## Co3Pd [#194], (0001) surface, 8.2 Å thin film
HISS results
remark: doubtful: the result may owe much to the strain of another method's geometry
largest spin moment on one atom: 2.291 μB

## RbNaCo2Cl8 [#1]
r²SCAN+U+rVV10 results
hole mass (at 13° from [111]): 7.0 m_e
hole mass (at 13° from a): 17 m_e
hole mass (at 30° from [01−1]): 47 m_e

## NiMn2Te4 [#14]
r²SCAN+rVV10 results
largest atomic moment: 4.17 μB
magnetisation: 0.00 T
lead of parallel spins over the best other order: -360 meV per magnetic atom

## Co4InO8 [#216], (001) surface, 4.1 Å thin film
HSE12 results
remark: doubtful: this k-mesh is coarse for a metal
surface electron affinity: 5.37 eV

## RuRh2Al3 [#123]
DFT-LDA results
volume: 12.9 Å³ per atom

## Cr5GeB2 [#140]
r²SCAN results
magnetic moment: 0.00 μB per atom

## Ba3GeO [#62], CB electrons
r²SCAN + SOC results
remark: The undoped crystal's own electrons and holes change the coefficient by 10 μV/K or more up to 10¹⁸ per cm³ at 600 K and up to 10¹⁹ at 900 K, and the second set's often at heavier doping and lower temperature too. Those values hang on the gap, and on giving electrons and holes the same relaxation time. r2SCAN usually makes a gap too narrow. HSE06 gives these bands a gap of 0.57 eV
highest power factor over relaxation time (with a coefficient of at least 100 microvolt per K, 300 K): 3.3 ×10¹⁰ W/(m K² s)
highest power factor over relaxation time (with a coefficient of at least 100 microvolt per K, 600 K): 18 ×10¹⁰ W/(m K² s)

## C4H4AgN3O2 [#29]
r²SCAN+rVV10 results
distance to the next valence band: 0.00 eV

## KVOF3 [Pnma], at 300 K
r²SCAN+U results
frequency below which heat is carried in 100 nm grains (50%): 58 cm-1
frequency below which heat is carried in 100 nm grains (90%): 401 cm-1

## GaS [#160], biaxially strained by -1.5% in the (0001) plane
r²SCAN+D4 results
energy relative to the unstrained cell: 4.885 meV/atom
mean in-plane stress, positive in tension: -2.482 GPa

## C24H16Cl4I2N4O4Ru2 [#2]
r²SCAN+rVV10 results
mean Bader charge (Cl): -0.56 e

## K2Fe2Cl7 [#12]
r²SCAN+U+rVV10 results
hole mass (along a): 22 m_e

## Cu2PdGeS4 [#121]
r²SCAN results
reflectance (450 nm): 21 %
reflectance (550 nm): 21 %
reflectance (633 nm): 16 %
reflectance (650 nm): 14 %

## Ag4SiO4 [#86], (111) surface
r²SCAN results
surface ionization energy: 6.10 eV

## Sr6In2NF [#225]
r²SCAN+rVV10 results
electrons per atom (filled shells, F 2p): 5.8
band centre from the Fermi level (filled shells, F 2p): -7.65 eV

## Ag3Cd2BiO6 [C2/m], -1% biaxial strain in the (010) plane
HSE12 results
volume: 15.5 Å³ per atom

## Ni5Zn4Ga [P4/mmm]
r²SCAN results
elastic constant (C11): 242 GPa
elastic constant (C12): 113 GPa
elastic constant (C13): 161 GPa
elastic constant (C33): 188 GPa
elastic constant (C44): 118 GPa
elastic constant (C66): 82.4 GPa

## Cs2SeBr2Cl4 [#139]
r²SCAN+rVV10 results
distance to the next valence band: 0.44 eV

## K(NH3)2Cl [#15]
r²SCAN+rVV10 results
quadrupole coupling size (N): 3.71 MHz
highest NQR line (N): 2.91 MHz
field gradient Vzz (Cl): 0.80 ×10²¹ V/m²
field gradient's asymmetry (Cl): 0.28
quadrupole coupling size (Cl): 1.59 MHz
highest NQR line (Cl): 0.805 MHz

## ZrGe2F8 [#12], positive charge carriers (holes)
HSE06 + SOC results
Seebeck coefficient at 900 K (doping 1e+18 per cm³): 803 μV/K
Seebeck coefficient at 900 K (doping 1e+19 per cm³): 605 μV/K
Seebeck coefficient at 900 K (doping 1e+20 per cm³): 406 μV/K
Seebeck coefficient at 900 K (doping 1e+21 per cm³): 207 μV/K

## ScAuSi [P-62m]
r²SCAN results
interband ε2 (0.5 eV): 27
interband ε2 (0.75 eV): 23
interband ε2 (1 eV): 32
interband ε2 (1.25 eV): 29
interband ε2 (1.5 eV): 22
interband ε2 (2 eV): 18

## C16H38I2N4O2 [P-1]
r²SCAN+rVV10 shifted to the HSE06 gap results
refractive index at long wavelengths: 1.68
electronic permittivity: 2.84
refractive index at 589 nm: 1.71
birefringence at long wavelengths: 0.088
birefringence at 589 nm: 0.095
Abbe number: 41

## Ba5SrO6 [#12], Vac_Sr, growth conditions most conducive to defect formation
r²SCAN with HSE06 band edges results
remark: further charges may be stable
formation energy with Fermi level at valence band top (charge -1): 3.28 eV
formation energy with Fermi level at valence band top (charge -2): 3.74 eV

## K2TaNb5O16 [#1]
r²SCAN results
lowest optical phonon at the zone centre (negative if imaginary): 66.58 cm⁻¹
mean electronic relative permittivity: 4.789
long-wavelength refractive index (mean over directions): 2.188